Computed values

Compound & Symmetry & Case & Functional & Result \\
\hline
monoclinic Na5 P3 Si1 & P2_1/c & - & r2SCAN & theoretical least direct gap 1.72 eV \\
monoclinic gallia & - & V_O–C_O complex & HSE06 & net spin moment (charge +2) 0 μB; net spin moment (charge 0) 0 μB; net spin moment (charge -2) 0 μB \\
GaP3O9 & Cc & - & r2SCAN & refractive indices for light polarised (at θ = 18° from z and φ = 0° from x) 1.609; refractive indices for light polarised (along b) 1.617; refractive indices for light polarised (at θ = 72° from z and φ = 180° from x) 1.625 \\
monoclinic Br4 Cl2 In2 U1 & C2/m & - & HSE06 & theoretical least direct gap 2.88 eV \\
orthorhombic Ge1 Ir1 O4 & Cmmm & - & r2SCAN & elastic constant (C44) 81.0 GPa; elastic constant (C55) 154 GPa; elastic constant (C66) 43.9 GPa \\
orthorhombic Ni2 Sc2 Zn1 & Immm & biaxially strained by -2.25% in the (010) plane & r2SCAN & theoretical band gap 0.00 eV \\
trigonal Al2 C2 Ta1 Ti3 & P3m1 & +1.5% equibiaxial strain in (10-10), other strain components zero & r2SCAN & mean distance to the nearest neighbour 2.320 Å; shortest distance from Ti to its first shell of neighbours 2.107 Å; longest distance from Ti to its first shell of neighbours 2.131 Å \\
Hf5C4O & C2/m & - & r2SCAN & elastic constant (C44) 183 GPa; elastic constant (C55) 188 GPa; elastic constant (C66) 186 GPa; elastic constant (C15) -2.9 GPa; elastic constant (C25) -9.7 GPa; elastic constant (C35) 16.4 GPa \\